First-principles data

| Crystal | Space group | experimental value | Method | Remark | Result |
|---|---|---|---|---|---|
| Ti3FePd2Al3 | P-62m, no. 189 | - | r2SCAN meta-GGA | - | volume dependence of the magnetic moment, ∂ln m/∂ln V 3.42; bulk modulus 139 GPa |
| Sc2MgZr3 | Cmcm, no. 63 | - | r2SCAN meta-GGA | - | volume dependence of the magnetic moment, ∂ln m/∂ln V 0.33; bulk modulus 67.3 GPa |
| cubic Laves phase SmRu2 | - | - | r2SCAN meta-GGA | 4f moments left out | volume dependence of the magnetic moment, ∂ln m/∂ln V 5.30 |
| Fe3Zn5 | Cmmm, no. 65 | - | r2SCAN meta-GGA | - | volume dependence of the magnetic moment, ∂ln m/∂ln V 0.76; bulk modulus 125 GPa |
| hcp nickel | - | Ni (fcc, Fm-3m): bulk modulus 177.3 GPa | r2SCAN meta-GGA | - | volume dependence of the magnetic moment, ∂ln m/∂ln V 0.65; bulk modulus 213 GPa |
| MnPdCuAu | I-4m2 | - | r2SCAN meta-GGA | - | volume dependence of the magnetic moment, ∂ln m/∂ln V 0.30; bulk modulus 150 GPa |
| ZrCoRhAl | F-43m | - | r2SCAN meta-GGA | - | volume dependence of the magnetic moment, ∂ln m/∂ln V 1.26; bulk modulus 172 GPa |
| ZnCoGe2O6 | P-1, no. 2 | - | r2SCAN+U | - | volume dependence of the magnetic moment, ∂ln m/∂ln V 0.02; bulk modulus 94.1 GPa |
| PrCoSi | P4/nmm, no. 129 | - | r2SCAN meta-GGA | 4f moments left out | volume dependence of the magnetic moment, ∂ln m/∂ln V 0.05 |
| NiPtCu2 | C2/m | - | r2SCAN meta-GGA | - | volume dependence of the magnetic moment, ∂ln m/∂ln V 11.1; bulk modulus 200 GPa |
| Fe5Pt3 | C2/m | - | r2SCAN meta-GGA | - | volume dependence of the magnetic moment, ∂ln m/∂ln V 0.42; bulk modulus 200 GPa |
| TiNbVSn | F-43m | - | r2SCAN meta-GGA | - | volume dependence of the magnetic moment, ∂ln m/∂ln V 1.51; bulk modulus 135 GPa |
| La4Bi3 | I-43d, no. 220 | - | r2SCAN+rVV10 | - | volume dependence of the magnetic moment, ∂ln m/∂ln V 2.72; bulk modulus 52.3 GPa |
| YMn8Fe4 | Cm, no. 8 | - | r2SCAN meta-GGA | - | volume dependence of the magnetic moment, ∂ln m/∂ln V 1.04; bulk modulus 81.0 GPa |
| Mn2InC | P6_3/mmc, no. 194 | - | r2SCAN meta-GGA | - | volume dependence of the magnetic moment, ∂ln m/∂ln V 0.76; bulk modulus 135 GPa |
| 3R-niobium diselenide | R3m, no. 160 | NbSe2 (P63/mmc): bulk modulus 41 GPa | r2SCAN+rVV10 | - | volume dependence of the magnetic moment, ∂ln m/∂ln V 1.05; bulk modulus 35.2 GPa |
| PrMn2Ge2 | I4/mmm, no. 139 | - | r2SCAN meta-GGA | 4f moments left out | volume dependence of the magnetic moment, ∂ln m/∂ln V 0.58; bulk modulus 81.2 GPa |
| LaZrNi10 | Pmmm, no. 47 | - | r2SCAN meta-GGA | - | volume dependence of the magnetic moment, ∂ln m/∂ln V 1.47; bulk modulus 167 GPa |
| SrY2Sn2 | P4/mbm, no. 127 | - | r2SCAN meta-GGA | - | volume dependence of the magnetic moment, ∂ln m/∂ln V 0.52; bulk modulus 50.8 GPa |
| Ni2Ir | C2/m, no. 12 | - | r2SCAN meta-GGA | - | volume dependence of the magnetic moment, ∂ln m/∂ln V 2.90; bulk modulus 242 GPa |
| CaEu2Cu2O6 | C2/c, no. 15 | - | r2SCAN meta-GGA | - | volume dependence of the magnetic moment, ∂ln m/∂ln V 0.03; bulk modulus 113 GPa |
| Ni3AlO6 | P-3m1, no. 164 | - | r2SCAN+U | - | volume dependence of the magnetic moment, ∂ln m/∂ln V 1.06; bulk modulus 163 GPa |
| W3MnIr4 | I4/mmm, no. 139 | - | r2SCAN meta-GGA | - | volume dependence of the magnetic moment, ∂ln m/∂ln V 1.39; bulk modulus 316 GPa |
| TaMoCo6 | P-6m2, no. 187 | - | r2SCAN meta-GGA | - | volume dependence of the magnetic moment, ∂ln m/∂ln V 2.65; bulk modulus 220 GPa |